Computed values

According to r2SCAN+rVV10, Bi₄Pt₃La₃ (I4̄3d) has a vibrational free energy (50 K) of 14 meV/atom, a vibrational free energy (100 K) of 5 meV/atom, a vibrational free energy (200 K) of -29 meV/atom, a vibrational free energy (298 K) of -75 meV/atom, a vibrational free energy (600 K) of -261 meV/atom and a vibrational free energy (1000 K) of -567 meV/atom.
According to r2SCAN, CuHo₃SiS₇ (P6₃) has a vibrational free energy (50 K) of 41 meV/atom, a vibrational free energy (100 K) of 38 meV/atom, a vibrational free energy (200 K) of 21 meV/atom, a vibrational free energy (298 K) of -4 meV/atom, a vibrational free energy (600 K) of -124 meV/atom and a vibrational free energy (1000 K) of -342 meV/atom.
At the r2SCAN level, Rh₃Te₂ (Cmcm) shows a vibrational free energy (50 K) of 24 meV/atom, a vibrational free energy (100 K) of 19 meV/atom, a vibrational free energy (200 K) of -4 meV/atom, a vibrational free energy (298 K) of -39 meV/atom, a vibrational free energy (600 K) of -189 meV/atom and a vibrational free energy (1000 K) of -447 meV/atom.
At the r2SCAN+U level, Cr2TiO5 (Cmcm) shows a vibrational free energy (50 K) of 77 meV/atom, a vibrational free energy (100 K) of 77 meV/atom, a vibrational free energy (200 K) of 71 meV/atom, a vibrational free energy (298 K) of 60 meV/atom, a vibrational free energy (600 K) of -10 meV/atom and a vibrational free energy (1000 K) of -156 meV/atom.
According to r2SCAN, CsAlH4 (Pnma) has a vibrational free energy (50 K) of 125 meV/atom, a vibrational free energy (100 K) of 121 meV/atom, a vibrational free energy (200 K) of 107 meV/atom, a vibrational free energy (298 K) of 87 meV/atom, a vibrational free energy (600 K) of -2 meV/atom and a vibrational free energy (1000 K) of -165 meV/atom.